Computed values

When C24H36N10Ni [P-1] is calculated with r²SCAN+rVV10, the electron mass 6° off the [10−1] direction is 3.8 m0, the effective electron mass at 30° to the a direction is 12 m0 and the electron effective mass at 2° from the b axis is 20 m0. We ran r²SCAN+rVV10 on La[B(OH)4](SO4)·H2O [P-1] and found that its effective mass of electrons along the crystallographic b axis is 35 m0.